Crystal; Symmetry; Case; Method; Remark; Result
MnMgAsO₆; P-31c; at 300 kelvin; r²SCAN+U; "metallic, and in good metals electrons carry most of the heat; the lattice part leaves out scattering by electrons, so may be too high"; "lattice thermal conductivity 8.2 W/(m K); isotopically pure lattice thermal conductivity 8.3 W/(m K); lattice thermal conductivity in 100 nm grains 5.9 W/(m K); lattice thermal diffusivity 2.7 mm²/s; isochoric heat capacity 3.00 MJ/(m³ K); heat capacity weighted anharmonic linewidth percent of frequency 1.7"
BiMg₂O₆P; Pnma; oxygen-site vacancy, Wyckoff position 8d at (0.0, 0.5, 0.83); r²SCAN with HSE06 band edges; further charges may be stable; "zero phonon line (hole capture at charge 0) 2.64 eV; relaxation energy (hole capture at charge 0) 1.15 eV; mean phonon energy (hole capture at charge 0) 43 meV; classical barrier to nonradiative capture (hole capture at charge 0) 0.48 eV; emission peak if radiative (hole capture at charge 0) 1.49 eV; emission width at 300 K (hole capture at charge 0) 0.64 eV"
interface of In₀.₁₂₅Al₀.₁₈₇₅Ga₀.₆₈₇₅P with GaAs₁₋ₓPₓ (x = 0.6875) on a (001) GaAs₀.₃₁₂₅P₀.₆₈₇₅ substrate; -; -; HSE06 with spin–orbit coupling; -; "electron barrier from the first layer into the second 0.148 eV; hole barrier from the first layer into the second -0.286 eV; calculated first layer's gap 2.194 eV; calculated second layer's gap 2.056 eV"
BaAu2Zn5; Immm; -; DFT-r2SCAN; -; states at Fermi level with spin-orbit coupling 0.40 per eV per atom
CuO; P4₂/mmc; gold substituting for copper, 1-in-16 replacement; BEEF-vdW; doubtful: it includes the strain energy of another functional's geometry; substitution energy 1.34 eV
In₅P₃S₃; Cm; temperature: 300; Boltzmann equation in PET-MAD, on a structure that the potential relaxed and DFT didn't; -; "share of the lattice thermal conductivity that is tunnelling between modes at 300 K by the Boltzmann equation in a learned potential 0.72 %; share of the heat-carrying phonons' scattering that is by four-phonon collisions at 300 K by the Boltzmann equation in a learned potential 10.1 %; free path beyond which half of the heat is carried at 300 K by the Boltzmann equation in a learned potential 239.0 nm; lattice thermal conductivity along a at 300 K by the Boltzmann equation in a learned potential 10.06 W/(m K); lattice thermal conductivity along b at 300 K by the Boltzmann equation in a learned potential 8.43 W/(m K); lattice thermal conductivity along c at 300 K by the Boltzmann equation in a learned potential 9.78 W/(m K)"
Al₄Pt₂Hf₃; C2/m; -; DFT-r2SCAN; -; "absorption of a small sphere in water (400 to 700 nm) 14 μm²/μm³; absorption of a small sphere in water (700 to 1350 nm) 5.3 μm²/μm³"
YP5; P21/m; As on P's site, site 2e at 0.28 0.25 0.89, in the growth that favours it most; r²SCAN with HSE06 band edges; -; formation energy with Fermi level in mid gap 0.10 eV